First-principles data

Within r2SCAN meta-GGA, CsRbBi$_{2}$O$_{4}$ (C2) is found to have a mean Bader basin volume (Cs) of 34.5 Å³, a mean Bader basin volume (Rb) of 27.3 Å³, a mean Bader basin volume (Bi) of 26.7 Å³ and a mean Bader basin volume (O) of 17.4 Å³.